Crystal & Space group & System & Theory & Mean atomic volume [Å³/atom] \\
\hline
ZrSn2S4Se2 & Cm & +0.75% biaxial strain in the (010) plane & rVV10 & 25.2 \\
BeLi$_{2}$SiTe$_{4}$ & I$\bar{4}$2m & - & PBEsol & 26.6 \\
YbNi$_{4}$As$_{2}$ & P4$_{2}$/mnm & - & r2SCAN & 13.7 \\
GaAlN$_{2}$ & R3m & - & PET-MAD-S 1.6+D3(BJ) (machine-learned potential) & 10.8 \\